Computed values

Crystal, Space group, Functional, Remark, Formation energy per atom [eV atom⁻¹]
Ga₄ZnLa, No. 63, r²SCAN, -, -0.4
Al₂ZnCl₈, No. 12, r²SCAN+rVV10, -, -1.7
Ba6S5Te, C2/m, HSE06, -, -2.2
RbMo(SO4)2, P-3, r²SCAN+U, -, -1.9
Zr₃BBi, No. 63, r²SCAN, -, -0.6
BaSr2MgSb2O, I4mm, HSE06, doubtful: it includes the strain energy of another functional's geometry, -1.4
Sn4SeSTe2, Pm, RPA@r²SCAN, -, -0.4
FeB-type zirconium monogermanide, -, r²SCAN, -, -0.9
lithium thioindate (LiInS₂), No. 33, r²SCAN, -, -1.1
Sn₂PuRbBr₈, No. 2, r²SCAN+rVV10, -, -1.4
Al₈Pt₅Ru₃, No. 221, LAK, -, -1.0
BiSnPdSb, No. 6, GGA-PBEsol, -, 0.0
Sc₄YSe₆, No. 63, r²SCAN, -, -2.0
Bi₂Pd₂ZrMg, No. 122, r²SCAN, -, -0.6
Hg4Se3Te, Pmm2, GGA-PBEsol, -, -0.2
ZrPr₂S₅, No. 62, r²SCAN, -, -2.2
Ti₃InN₂, No. 194, r²SCAN, -, -1.5
GaZr₂SeS₃, No. 12, GGA-PBEsol, -, -1.3
Ni₂Pt₃CoFe₂, No. 160, PET-OMat-S (machine-learned potential), -, 0.0
DyCo4B, P6/mmm, r²SCAN, -, -0.2
Ag₂LaSrP₂, No. 164, PET-MAD-S 1.6 (machine-learned potential), -, -0.9
Ba₂GeTe₄, No. 40, r²SCAN+rVV10, -, -1.2
NbPuBa₂O₆, No. 12, r²SCAN+U, -, -3.3
Tl₃Sc₁₀Sb₃, No. 189, r²SCAN, -, -0.7